PBEsol gives vanadium diantimonide (space group #140) a unit-cell volume (12 atoms) of 234.0 Å³.
r2SCAN+rVV10 gives AgInSiTe₄ (space group #82) a unit-cell volume of 462.8 Å³, a number of formula units Z of 2 and a volume per atom of 33.06 Å³.
MACE-MPA-0 (machine-learned potential) gives Fe4CSi3 (space group R3) a unit cell volume (hexagonal axes) of 237.5 Å³ and a number of formula units Z of 3.
SCAN gives AuLa₂ (space group #164) a unit cell volume (Z = 1) of 104.0 Å³.
PBEsol gives Cr₄W₅ (space group #139) a volume of the conventional unit cell (18 atoms) of 248.2 Å³.
r2SCAN predicts that Cs₂F₅Sb (space group #107) has a volume of the unit cell of 382.7 Å³ and a number of formula units Z of 2.
PBEsol predicts that Ge₁₁Si₅ (space group #6) has a volume of the unit cell of 348.5 Å³, a number of formula units Z of 1 and a volume per atom of 21.78 Å³.
r2SCAN gives Al₇Os₅Zn (space group #107) a cell volume (26 atoms) of 356.7 Å³.